r²SCAN+rVV10 gives Tb4N2Te3 [Pnna] a unit cell volume (36 atoms) of 930.2 Å³.

DFT (PBEsol) gives intermetallic PtCoNi6 [P4/mmm, no. 123] a conventional cell volume of 88.29 Å³ and a number of formula units Z of 1.

r²SCAN+rVV10 predicts that magnesium thioaluminate [R-3m, no. 166] has a unit cell volume (hexagonal axes, 21 atoms) of 430.9 Å³.

PET-MAD-S 1.6 (machine-learned potential) predicts that intermetallic YZnIn [P-6m2, no. 187] has a unit-cell volume (Z = 1) of 67.68 Å³.

PET-MAD-S 1.6 (machine-learned potential) predicts that Sb2Si3S9 [P6_3/m, no. 176] has a unit cell volume of 754.9 Å³ and a number of formula units Z of 2.

DFT (PBEsol) gives intermetallic Fe6PtNi [I4/mmm, no. 139] a unit-cell volume of 188.1 Å³ and a number of formula units Z of 2.

DFT (PBEsol) predicts that platinum nickel silicide (Pt6Ni5Si) [Cmmm, no. 65] has a unit cell volume (24 atoms) of 309.3 Å³.

MACE-MPA-0 (machine-learned potential) gives barium hafnium lead oxide (Ba2HfPbO6) [P4/mmm, no. 123] a conventional cell volume (Z = 1) of 155.8 Å³.